Computed values

Task: estimate the r2SCAN result for ordered Na<sub>0.5</sub>Li<sub>0.5</sub>GeF<sub>3</sub> (C2/c, No. 15).
Answer: electron density of states mass 2.0 m_e, effective density of conduction states at 300 K 7e+19 per cm³, distance to the next conduction band 0.09 eV, hole mass 3.8 m_e, hole density of states mass 5.6 m_e and effective density of valence states at 300 K 3.4e+20 per cm³

Q: What does r2SCAN+U give for KUO(PO<sub>4</sub>) (C2/c, No. 15)?
A: The electron density of states mass is 9.7 m_e, the effective density of conduction states at 300 K is 7.6e+20 per cm³, the distance to the next conduction band of its spin is 0.00 eV, the hole density of states mass is 24 m_e, the effective density of valence states at 300 K is 3e+21 per cm³ and the distance to the next valence band of its spin is 0.10 eV.

Q: What does r2SCAN give for apatite-type Ba<sub>2</sub>La<sub>3</sub>Si<sub>3</sub>O<sub>12</sub>F?
A: The electron density of states mass is 12 m_e, the effective density of conduction states at 300 K is 1e+21 per cm³, the distance to the next conduction band is 0.00 eV, the hole mass is 5.1 m_e, the hole density of states mass is 4.9 m_e and the effective density of valence states at 300 K is 2.8e+20 per cm³.

Q: What does r2SCAN+U give for NaMn<sub>2</sub>CrF<sub>8</sub> (Cmmm, No. 65)?
A: The electron density of states mass is 1.9 m_e, the effective density of conduction states at 300 K is 6.7e+19 per cm³, the distance to the next conduction band of its spin is 0.45 eV, the distance to the conduction bottom of the other spin is 1.35 eV, the hole mass is 3.6 m_e and the hole density of states mass is 4.8 m_e.

Q: What does r2SCAN+U give for DyFeGe<sub>2</sub>O<sub>7</sub> (C2/m, No. 12)?
A: The electron density of states mass is 28 m_e, the effective density of conduction states at 300 K is 3.7e+21 per cm³, the distance to the next conduction band of its spin is 0.00 eV, the hole mass is 12 m_e, the hole density of states mass is 9.7 m_e and the effective density of valence states at 300 K is 7.6e+20 per cm³.

Task: estimate the r2SCAN+rVV10 result for Tl<sub>2</sub>DyBiS<sub>4</sub> (P2/m, No. 10).
Answer: electron density of states mass 0.30 m_e, effective density of conduction states at 300 K 4.2e+18 per cm³, distance to the next conduction band 0.41 eV, hole mass 0.46 m_e, hole density of states mass 0.47 m_e and effective density of valence states at 300 K 8.1e+18 per cm³

Task: estimate the r2SCAN+rVV10 result for C<sub>19</sub>H<sub>12</sub>O<sub>2</sub>S (P-1, No. 2).
Answer: electron density of states mass 7.3 m_e, effective density of conduction states at 300 K 5e+20 per cm³, distance to the next conduction band 0.21 eV, hole mass 2.5 m_e, hole density of states mass 4.4 m_e and effective density of valence states at 300 K 2.3e+20 per cm³

Task: estimate the r2SCAN+U+rVV10 result for Cd<sub>2</sub>MnBr<sub>6</sub> (P-31m, No. 162).
Answer: electron density of states mass 0.32 m_e, effective density of conduction states at 300 K 4.6e+18 per cm³, distance to the next conduction band of its spin 0.61 eV, hole mass 3.6 m_e, hole density of states mass 7.7 m_e and effective density of valence states at 300 K 5.4e+20 per cm³

Task: estimate the r2SCAN+rVV10 result for RbCeSe2 (P63/mmc).
Answer: electron density of states mass 20 m_e, effective density of conduction states at 300 K 2.2e+21 per cm³, distance to the next conduction band of its spin 0.00 eV, hole density of states mass 26 m_e, effective density of valence states at 300 K 3.4e+21 per cm³ and distance to the next valence band of its spin 0.00 eV

Task: estimate the r2SCAN result for Ba<sub>2</sub>Cd(HPO<sub>4</sub>)<sub>2</sub>(H<sub>2</sub>PO<sub>4</sub>)<sub>2</sub> (P2<sub>1</sub>/c, No. 14).
Answer: electron density of states mass 0.58 m_e, effective density of conduction states at 300 K 1.1e+19 per cm³, distance to the next conduction band 0.53 eV, hole mass 7.3 m_e, hole density of states mass 7.8 m_e and effective density of valence states at 300 K 5.5e+20 per cm³

Q: What does r2SCAN+rVV10 give for Ba<sub>2</sub>SrCaSb<sub>2</sub>O (Immm, No. 71)?
A: The electron density of states mass is 0.27 m_e, the effective density of conduction states at 300 K is 3.6e+18 per cm³, the distance to the next conduction band is 0.96 eV, the hole mass is 0.27 m_e, the hole density of states mass is 0.50 m_e and the effective density of valence states at 300 K is 8.8e+18 per cm³.

Q: What does r2SCAN give for NaGaSiO<sub>4</sub> (P6<sub>3</sub>, No. 173)?
A: The electron density of states mass is 0.46 m_e, the effective density of conduction states at 300 K is 7.8e+18 per cm³, the distance to the next conduction band is 1.90 eV, the hole mass is 22 m_e, the hole density of states mass is 16 m_e and the effective density of valence states at 300 K is 1.6e+21 per cm³.